DFT results

Q: What does DFT-PBEsol give for A15 V3Si (+1.6% uniaxial deformation along [111])?
A: The lowest zone-centre optic mode frequency (negative when imaginary) is 132.6 cm⁻¹.

Q: What does DFT-r2SCAN give for Nb4Ru(12-35) in R-3m, rhombohedral?
A: The surface energy per unit area is 2.71 J/m^2.

Q: What does r²SCAN+rVV10 give for C4H12Cl2FeO4 in P21/c, monoclinic?
A: The Fe-projected mean phonon frequency is 181 cm⁻¹, the H-projected mean phonon frequency is 1690 cm⁻¹, the C-projected mean phonon frequency is 833 cm⁻¹, the O-projected mean phonon frequency is 476 cm⁻¹ and the Cl-projected mean phonon frequency is 149 cm⁻¹.

Task: estimate the DFT-r2SCAN result for In5GaP4Sb2 in Pmm2.
Answer: calculated minimum direct energy gap 0.207 eV

Task: estimate the r²SCAN+rVV10 result for CaUBr6 in C2/c, monoclinic.
Answer: distance between the nearest uranium and bromine atoms 2.78 Å and distance between the nearest calcium and bromine atoms 2.88 Å

Q: What does r²SCAN+rVV10 shifted to the HSE06 gap give for K2YAcTe4 in P2/m, monoclinic?
A: The calculated optical absorption onset relative to E_g is 0.55 eV, the threshold energy for direct absorption of 10 per micrometer is 2.98 eV, the direct optical absorption coefficient α at λ = 589 nm is 0.00 per μm and the limiting efficiency of a 0.5-micrometre-thick solar cell based on the direct absorption spectrum is 6.8 %.

Q: What does DFT-HSE06 give for Sr8InBi5 in I-4, tetragonal?
A: The calculated band gap in one spin channel is 0.72 eV.

Q: What does DFT-r2SCAN give for YAuIn in P-62m, hexagonal?
A: The average imaginary part of the interband relative permittivity (800–2500 nm) is 27.

Task: estimate the HSE06 with spin–orbit coupling result for KP in P212121, orthorhombic.
Answer: undoped a-axis Seebeck coefficient at 900 K -364 uV/K, b-axis Seebeck coefficient α_b (undoped, T = 900 K) -201 uV/K and S_c (undoped, 900 K) -894 uV/K

Q: What does DFT-r2SCAN give for BaCuGa in P213, cubic?
A: The 300 K resistivity of 8-nm-wide square nanowires from r2SCAN, corrected for spin-orbit interaction where applicable is 149.5 μΩ-cm, the r2SCAN Drude scattering time τ of electrons at 300 K, including any SOC correction is 24.2 fs, the ρ_ph(77 K) from Ziman's formula (r2SCAN, with any SOC correction) is 14.29 μΩ-cm, the plasma frequency (r2SCAN, with any SOC correction) is 1.69 eV, the d ln ρ_e-ph/dT at T = 300 K (r2SCAN, SOC-corrected where applicable) is 0.347 % per K and the maximum-to-minimum directional resistivity ratio is 1.00.

Task: estimate the r²SCAN+rVV10 result for LuOBr in R-3m, rhombohedral.
Answer: m*_DOS (electrons) 3.9 mₑ, N_c at 300 K 2e+20 per cm³, energy distance from the lowest conduction band to the next 1.57 eV, hole effective mass m_p* 1.7 mₑ, effective hole mass for density of states calculations 3.6 mₑ and valence-band effective DOS at 300 K 1.7e+20 per cm³

Q: What does DFT-HSE06 give for a Mg atom occupying a Cu lattice site in chalcopyrite CuInSe2 in I-42d, tetragonal (remark: further charges may be stable)?
A: The ε(+1/0) − E_v is 0.85 eV and the E_c − ε(+1/0) is 0.00 eV.